DFT results

* orthorhombic RhSi: r²SCAN E_above_hull 0.0 meV per atom, cohesive energy 5.90 eV per atom, density of states at the Fermi level 0.27 per eV per atom, Sommerfeld parameter γ from the bare DOS at EF 1.28 mJ/(mol K²), D_calc 7.96 g cm⁻³; vs experiment: density = 8.071 g/cm³ (MnP type, X-ray density)
* La2Pt4InSb3 [P-4m2]: r²SCAN E_above_hull 35 meV per atom, cohesive energy 5.06 eV per atom, density of states at the Fermi level 0.36 per eV per atom, Sommerfeld parameter γ from the bare DOS at EF 8.4 mJ/(mol K²), D_calc 11.24 g cm⁻³, E_form (SOC) -0.971 eV per atom
* YSc2Se4 [Cmcm]: r²SCAN E_above_hull 30 meV per atom, cohesive energy 5.19 eV per atom, density of states at the Fermi level 0.47 per eV per atom, Sommerfeld parameter γ from the bare DOS at EF 7.84 mJ/(mol K²), D_calc 5.04 g cm⁻³
* Ru4Al13 [C2/m]: r²SCAN E_above_hull 0.0 meV per atom, cohesive energy 4.80 eV per atom, density of states at the Fermi level 0.26 per eV per atom, Sommerfeld parameter γ from the bare DOS at EF 10.5 mJ/(mol K²), D_calc 4.87 g cm⁻³
* La4GaAsSe2 [P2/m]: r2SCAN+rVV10 E_above_hull 59 meV per atom, cohesive energy 5.30 eV per atom, density of states at the Fermi level 0.29 per eV per atom, Sommerfeld parameter γ from the bare DOS at EF 5.44 mJ/(mol K²), D_calc 6.07 g cm⁻³
* MnRh5Zn6 [Immm]: r²SCAN E_above_hull 0.0 meV per atom, cohesive energy 3.73 eV per atom, density of states at the Fermi level 0.28 per eV per atom, Sommerfeld parameter γ from the bare DOS at EF 8.0 mJ/(mol K²), D_calc 9.89 g cm⁻³
* Pd2PbBi [Cmc21]: r²SCAN E_above_hull 16 meV per atom, cohesive energy 3.60 eV per atom, density of states at the Fermi level 0.36 per eV per atom, Sommerfeld parameter γ from the bare DOS at EF 3.44 mJ/(mol K²), D_calc 12.34 g cm⁻³, E_form (SOC) -0.226 eV per atom
* Sr8PN2 [C2/m]: r2SCAN+rVV10 E_above_hull 130 meV per atom, cohesive energy 3.17 eV per atom, density of states at the Fermi level 0.21 per eV per atom, Sommerfeld parameter γ from the bare DOS at EF 5.5 mJ/(mol K²), D_calc 2.71 g cm⁻³
* Fe3Pt [Cmcm]: r²SCAN E_above_hull 41 meV per atom, cohesive energy 5.08 eV per atom, density of states at the Fermi level 0.61 per eV per atom, Sommerfeld parameter γ from the bare DOS at EF 5.76 mJ/(mol K²), D_calc 11.56 g cm⁻³, E_form (SOC) -0.164 eV per atom
* Y5Ni2Sb [I4/mcm]: r²SCAN E_above_hull 16 meV per atom, cohesive energy 4.61 eV per atom, density of states at the Fermi level 0.81 per eV per atom, Sommerfeld parameter γ from the bare DOS at EF 15.20 mJ/(mol K²), D_calc 5.81 g cm⁻³, E_form (SOC) -0.555 eV per atom
* La2NiRh4Sn3 [P-4m2]: r²SCAN E_above_hull 77 meV per atom, cohesive energy 5.07 eV per atom, density of states at the Fermi level 0.62 per eV per atom, Sommerfeld parameter γ from the bare DOS at EF 14.6 mJ/(mol K²), D_calc 8.84 g cm⁻³, E_form (SOC) -0.661 eV per atom
* HfAg2Zn [Fm-3m]: r²SCAN E_above_hull 126 meV per atom, cohesive energy 3.40 eV per atom, density of states at the Fermi level 0.35 per eV per atom, Sommerfeld parameter γ from the bare DOS at EF 3.28 mJ/(mol K²), D_calc 11.04 g cm⁻³, E_form (SOC) -0.009 eV per atom